Simulation summary

strontium calcium tungsten oxide (SrCa2WO6) (R3, #146) | r²SCAN + spin-orbit coupling | valence-band spin splitting 0.00 meV | spin-orbit split-off energy of the conduction band 0.47 eV | CB spin splitting 150 meV
potassium trivanadate (P2_1/m, #11), T/K = 300 | DFT (r2SCAN) | frequency at which the normalised accumulated lattice thermal conductivity for 100 nm crystallites reaches 50% 53 cm^-1 | frequency at which the normalised accumulated lattice thermal conductivity for 100 nm crystallites reaches 90% 408 cm^-1
Ir3RhIn4 (I4/mmm), neutral Ir vacancy (14-fold site), 32-atom cell | HISS | density of states within about 0.4 eV of the Fermi energy 0.337 states/eV per atom
magnesium mercury sulfide (MgHg3S4) (P-43m, #215) | DFT (r2SCAN) | volumetric mass density 6.23 g/cm3 | energy above the convex hull of competing phases 39 meV per atom | energy of cohesion 2.43 eV per atom
scandium indium oxide (ScInO3) (Pnma, #62) | r²SCAN + spin-orbit coupling | valence-band spin splitting 0.00 meV | valence-band spin-splitting constant 0.00 eV Å | CB spin splitting 0.00 meV | linear spin-splitting coefficient of the conduction band 0.00 eV Å
Sr4SbNTe (Cmcm), electrons | r²SCAN + spin-orbit coupling (remark: The undoped crystal's own electrons and holes change the coefficient by 10 μV/K or more up to 10¹⁸ per cm³ at 900 K, and the second set's often at heavier doping and lower temperature too. Those values hang on the gap, and on giving electrons and holes the same relaxation time. r2SCAN usually makes a gap too narrow. HSE06 gives these bands a gap of 1.09 eV) | Seebeck coefficient at 300 K and a carrier concentration of 1e+18 cm⁻³ -364 uV/K | Seebeck coefficient at 300 K and a carrier concentration of 1e+19 cm⁻³ -178 uV/K | Seebeck coefficient at 300 K and a carrier concentration of 1e+20 cm⁻³ -53 uV/K
cesium rubidium yttrium hydride (Cs2RbYH6) (Fm-3m, #225) | r²SCAN+U, at the ground state's structure | estimated energy separation from the Ce³⁺ 5d state to the conduction band minimum 0.81 eV
potassium metaarsenate (P-1, #2) | DFT (r2SCAN) | elastic tensor component C11 44.6 GPa | elastic tensor component C12 14.7 GPa | elastic tensor component C13 9.7 GPa | elastic tensor component C22 45.3 GPa | elastic tensor component C23 8.5 GPa | elastic tensor component C33 56.1 GPa
Fe3Cr2VP6O24 (P1, #1) | hybrid DFT (HSE06) | calculated band gap E_g 2.45 eV
ScZn2In (Cmcm) | DFT (r2SCAN) | D(E_F) 0.44 per eV per atom
Rb2InBiCl6 (R3) | r²SCAN+SOC (remark: doubtful: it includes the strain energy of another functional's geometry) | heat of formation -1.54 eV per atom
intermetallic ScV2Ru3 (P4/mmm, #123) | DFT (r2SCAN) | ⟨ε_2^inter⟩ (800–2500 nm) 38
silver zinc indium telluride (AgZnInTe3) (Cm, #8), point defect Mg(In), in the growth limit that most favours this defect | r²SCAN+rVV10 with HSE06 band edges | formation energy ΔE_f with the Fermi level at the center of the bandgap 0.07 eV
NbSrSi2O7 (C2, #5) | DFT (r2SCAN) | elastic tensor component C44 91.8 GPa | elastic tensor component C55 95.5 GPa | elastic tensor component C66 60.7 GPa | elastic tensor component C15 -17.6 GPa | elastic tensor component C25 41.7 GPa | elastic tensor component C35 13.1 GPa
sodium lithium rhodium fluoride (NaLiRhF5) (C2/c, #15) | DFT (r2SCAN) | electronic band gap at the r2SCAN level without SOC 1.81 eV
potassium barium antimonide (KBaSb) (F-43m, #216) | DFT (LDA) (remark: doubtful) | static dielectric constant 9.6
PrPdIn (P-62m) | DFT (r2SCAN) | principal component of the electric field gradient at the indium site -2.94 ×10²¹ V/m² | η_Q(In) 0.56 | absolute value of eQV_zz/h at the indium nucleus 54.9 MHz | highest In NQR frequency 8.92 MHz
FrAuSn2 (Cmcm) | DFT (r2SCAN) | intraband plasma frequency 2.95 eV | rms band velocity at the Fermi level 7.96 ×10⁵ m/s | ρλ 46.2 ×10⁻¹⁶ Ω m² | plasma frequency along the direction where it is lowest 0.71 eV | maximum Drude plasma frequency 3.72 eV | resistivity–mean free path product along the best axis 29.6 ×10⁻¹⁶ Ω m²
CrSeI (Pmmn), sheet, 1 layer | HSEsol | surface electron affinity (EA) 5.15 eV
intermetallic MoCo (P4/mmm, #123) | DFT (LDA) | minimum optical phonon frequency ω_min at the Γ point (imaginary modes negative) 184.0 cm^-1
cesium tin telluride (Cs4SnTe4) (I-42m, #121) | a learned potential, quasi-harmonic to first order, on a structure that the potential relaxed and DFT didn't | mean linear thermal expansivity at 300 K calculated with a machine-learned force field (MLFF) 24.0 ppm/K | MLIP-predicted mode-averaged Gruneisen parameter at T = 300 K 1.20 | thermal pressure coefficient at 300 K from a machine-learning potential 1.00 MPa/K | lattice thermal expansion coefficient (1/a)(da/dT) at 300 K with an ML potential 29.2 ppm/K | b-axis CTE at 300 K (ML potential) 29.2 ppm/K | α_c (300 K, MLIP) 13.5 ppm/K
Ir2La6Se3S (C2/m, #12) | r²SCAN+rVV10 | optical absorption per unit volume of a small spherical particle in water between 400 and 700 nm 7.7 μm²/μm³ | optical absorption per unit volume of a small spherical particle in water between 700 and 1350 nm 13 μm²/μm³
AuPd (I41/amd) | DFT (LDA) (remark: doubtful) | mean Fermi speed 3.238 10⁵ m/s
hexachlorobenzene (perchlorobenzene) | DFT (LDA) (remark: doubtful) | electron effective mass 4.67 mₑ
Cu2ZnSnSe3S (P1), Zn vacancy, in the growth that favours it most | r²SCAN with HSE06 band edges | formation energy ΔE_f with the Fermi level at the center of the bandgap 1.05 eV
yttrium zinc oxide (Y2ZnO4) (C2/m, #12), point defect N(O), Wyckoff position 4i (0.25, 0, 0.37), at the chemical potential limit that most favours the defect | r²SCAN with HSE06 band edges | defect formation energy of the 0 charge state for E_F at the valence band edge 2.75 eV | defect formation energy of the -1 charge state for E_F at the valence band edge 4.48 eV
C18H17F3N2 (P-1, #2) | r²SCAN+rVV10 | electron effective mass at 11° from [011] 32 mₑ
silver tantalum vanadium sulfide (Ag6TaVS8) (P-4m2, #115) | r²SCAN+rVV10 | incompressibility 26 GPa
Ga4ZnAs4S (R3m, #160), point defect S(As), 3a site (0, 0, 0.95), most favorable growth conditions for the defect | r²SCAN with HSE06 band edges | formation energy ΔE_f with the Fermi level at the center of the bandgap 0.27 eV
ScMgZn10 (Pmmm) | DFT (r2SCAN) | cell volume per atom 15.7 Å³/atom
rubidium bismuth uranium selenide (Rb3Bi3USe8) (R-3m, #166) | r²SCAN+rVV10 | highest spin moment in any atom-centred sphere 2.01 μ_B
silver tetrathioarsenate (Pmn2_1, #31), point defect Cl(S), site multiplicity 4, Wyckoff letter b, coordinates 0.23, 0.66, 0.58 | hybrid DFT (HSE06) (remark: further charges may be stable) | (+/-) level relative to the valence band maximum 0.94 eV | (+/-) level's depth below the conduction band minimum 0.63 eV